First-principles data

Q: What does r²SCAN+rVV10 give for CsHgPaBr6 [#163]?
A: The energy above the hull (EAH) is 102 meV atom⁻¹, the E_coh is 3.41 eV per atom, the crystal density is 4.75 g/cc and the formation energy per atom including spin-orbit coupling is -1.488 eV per atom.

Q: What does DFT-r2SCAN give for Ca3ScTa3N8 [#166]?
A: The energy above the hull (EAH) is 83 meV atom⁻¹, the E_coh is 6.28 eV per atom, the crystal density is 7.10 g/cc and the formation energy per atom including spin-orbit coupling is -1.447 eV per atom.